r2SCAN predicts that Gd3SbO3 (C2/m) (at 600 K) has a percentage ratio of third-order to harmonic forces under classical thermal sampling of 24, a percentage contribution of four-phonon processes to the scattering of heat-carrying phonons of 18 and a Wigner coherence term as a percentage of total κ_L of 23.

r2SCAN+U predicts that a (010) slab of WNiLaNaO6 (#11) (top layer half a layer of O, then NaLaNiWO2) has a site-projected magnetic moment of the outermost Ni atoms of 1.60 μB.

r2SCAN+rVV10 gives Sb3Se4 (#12) an abs. cross section per particle volume (small sphere in water, 400–700 nm) of 8.3 μm²/μm³ and an abs. cross section per particle volume (small sphere in water, 700–1350 nm) of 1.5 μm²/μm³.

r2SCAN predicts that Y2Ni4RhGe3 (P-4m2) has an elastic tensor component C11 of 184 GPa, an elastic tensor component C12 of 100 GPa, an elastic tensor component C13 of 135 GPa, an elastic tensor component C33 of 188 GPa, an elastic tensor component C44 of 49.8 GPa and an elastic tensor component C66 of 43.4 GPa.